DFT results

Compound & Symmetry & Functional & Result \\
\hline
rhombohedral Mg2PbHg4Se7 & #160 & r²SCAN & unit cell volume (hexagonal axes, Z = 3) 1256 Å³ \\
tetragonal U2SnN2 & #139 & r²SCAN & cell volume V 193.3 Å³; number of atoms in the cell 10 \\
orthorhombic niobium pentoxide & #65 & GGA-PBEsol & unit cell volume 192.4 Å³; number of formula units Z 2; volume per atom 13.75 Å³ \\
tetragonal TaW2Ga & #123 & HSE & cell volume V (4 atoms) 64.30 Å³ \\
tetragonal Zr2PdH2 & #139 & PET-MAD-S 1.6 (machine-learned potential) & volume of the unit cell (Z = 2) 129.6 Å³ \\
V & Pm-3n & GGA-PBEsol & unit cell volume (8 atoms) 106.6 Å³; volume per atom 13.33 Å³ \\
trigonal Au2ZrP2 & #164 & OFR2 & unit-cell volume 90.50 Å³; number of atoms in the cell 5 \\
cubic Sc12MgFe6 & #204 & r²SCAN & cell volume V 765.7 Å³; number of atoms in the cell 38 \\
orthorhombic Cd3Sn2SeTe4 & #44 & PET-MAD-S 1.6 (machine-learned potential) & unit-cell volume (20 atoms) 575.0 Å³ \\
tetragonal silver antimony sulfide & #141 & GGA-PBEsol & conventional cell volume 324.1 Å³; number of formula units Z 4 \\
SnSiO4 & P-6m2 & r²SCAN+D3(BJ) & cell volume 265.7 Å³; number of formula units Z 2 \\
tetragonal SrRuSb & #129 & r²SCAN+rVV10 & volume of the unit cell (Z = 2) 149.6 Å³; volume per atom 24.94 Å³ \\